DFT-r2SCAN run on β-Si3N4, diffusion of interstitial Al, charge state +3 (remark: this method missed its lab check) finished: migration barrier (along [0 0 1]) = 0.24 eV